monoclinic AlCdAgTe3 (space group Cm) by r²SCAN => density 5.41 g/cm³, energy above competing phases 20 meV/atom, cohesive energy 2.85 eV/atom
tetragonal GePb3 (space group I-42d) by r²SCAN => volume 36.7 Å³ per atom